GdSeO<sub>4</sub>Cl (C2/m, no. 12); DFT (r2SCAN); energy above the ground-state hull 0.0 meV atom⁻¹; energy of cohesion 4.63 eV atom⁻¹; density 4.83 g/cc
FeLuPoO<sub>6</sub> (P-31c, no. 163); r2SCAN+U; energy above the ground-state hull 70 meV atom⁻¹; density 7.76 g/cc; heat of formation with spin-orbit effects included -1.831 eV atom⁻¹
GaLi<sub>2</sub>BS<sub>4</sub> (I-4, no. 82); DFT (r2SCAN); energy above the ground-state hull 16 meV atom⁻¹; energy of cohesion 4.04 eV atom⁻¹; density 2.65 g/cc
Ti<sub>2</sub>Ba<sub>3</sub>O<sub>7</sub> (Fmm2, no. 42); DFT (r2SCAN); energy above the ground-state hull 5 meV atom⁻¹; energy of cohesion 6.28 eV atom⁻¹; density 5.96 g/cc
TiCrSbO<sub>6</sub> (P4<sub>2</sub>nm, no. 102); r2SCAN+U; energy above the ground-state hull 2 meV atom⁻¹; density 5.47 g/cc; heat of formation with spin-orbit effects included -2.425 eV atom⁻¹
C<sub>10</sub>H<sub>12</sub>O<sub>4</sub> (P-1, no. 2); r2SCAN+rVV10; energy above the ground-state hull 228 meV atom⁻¹; energy of cohesion 4.80 eV atom⁻¹; density 1.42 g/cc
N<sub>2</sub>H<sub>8</sub>CrF<sub>6</sub> (P-3m1, no. 164); r2SCAN+U+rVV10; energy above the ground-state hull 60 meV atom⁻¹; density 2.51 g/cc
PdSrLiF<sub>6</sub> (C2, no. 5); DFT (r2SCAN); energy above the ground-state hull 40 meV atom⁻¹; energy of cohesion 4.18 eV atom⁻¹; density 4.11 g/cc
Ca<sub>8</sub>AsP<sub>3</sub>Br<sub>4</sub> (R-3m, no. 166); r2SCAN+rVV10; energy above the ground-state hull 4 meV atom⁻¹; energy of cohesion 4.14 eV atom⁻¹; density 3.11 g/cc
CuLaBaTe<sub>3</sub> (Cmcm, no. 63); r2SCAN+rVV10; energy above the ground-state hull 0.0 meV atom⁻¹; energy of cohesion 4.54 eV atom⁻¹; density 6.04 g/cc; heat of formation with spin-orbit effects included -1.520 eV atom⁻¹
C9H6Cl2N2S (P21/c); r2SCAN+rVV10; energy above the ground-state hull 315 meV atom⁻¹; energy of cohesion 4.95 eV atom⁻¹; density 1.70 g/cc
Fr2HF (I41/amd); r2SCAN+rVV10; energy above the ground-state hull 3 meV atom⁻¹; density 6.43 g/cc; heat of formation with spin-orbit effects included -1.529 eV atom⁻¹
Nd<sub>2</sub>O<sub>2</sub>(CO<sub>3</sub>) (neodymium oxycarbonate) (Cmcm, no. 63); DFT (r2SCAN) (remark: 4f levels left out); energy above the ground-state hull 0.0 meV atom⁻¹; density 5.81 g/cc; vs expt.: Nd2O2(CO3) (P63/mmc): density = 5890 kg/m³
Ag<sub>3</sub>F<sub>8</sub> (P2<sub>1</sub>/c, no. 14); DFT (r2SCAN); energy above the ground-state hull 0.0 meV atom⁻¹; energy of cohesion 2.65 eV atom⁻¹; density 5.28 g/cc
GaYTl<sub>2</sub>I<sub>6</sub> (R3, no. 146); r2SCAN+rVV10; energy above the ground-state hull 77 meV atom⁻¹; energy of cohesion 3.04 eV atom⁻¹; density 5.20 g/cc; heat of formation with spin-orbit effects included -0.914 eV atom⁻¹
orthorhombic RbNd2CuSeS3 (No. 63); r2SCAN+rVV10 (remark: 4f levels left out); energy above the ground-state hull 3 meV atom⁻¹; density 4.97 g/cc